Calculated properties

| compound | space group | functional | result |
|---|---|---|---|
| SrCaZrTiO6 | F-43m | r2SCAN shifted to the HSE06 gap | onset of direct absorption at 10 per μm 4.74 eV; direct absorption at 589 nm 0.00 per μm; efficiency of an ideal solar cell 0.5 μm thick by direct absorption 0.0 % |
| SnTiSr$_2$O$_6$ | Fm$\bar{3}$m, No. 225 | r2SCAN shifted to the HSE06 gap | onset of direct absorption at 10 per μm 5.34 eV; direct absorption at 589 nm 0.00 per μm; efficiency of an ideal solar cell 0.5 μm thick by direct absorption 0.0 % |
| lithium sodalite (Al$_3$Li$_4$Si$_3$O$_{12}$Cl) | - | r2SCAN shifted to the HSE06 gap | onset of direct absorption at 10 per μm 8.18 eV; direct absorption at 589 nm 0.00 per μm; efficiency of an ideal solar cell 0.5 μm thick by direct absorption 0.0 % |
| monoclinic RbCuRuCl₆ | C2, No. 5 | r2SCAN+rVV10 shifted to the HSE06 gap | onset of direct absorption at 10 per μm 1.80 eV; direct absorption at 589 nm 22 per μm; efficiency of an ideal solar cell 0.5 μm thick by direct absorption 19.3 % |
| C$_{13}$H$_9$NO$_4$ | P$\bar{1}$, No. 2 | r2SCAN+rVV10 shifted to the HSE06 gap | onset of direct absorption at 10 per μm 1.63 eV; efficiency of an ideal solar cell 0.5 μm thick by direct absorption 18.0 % |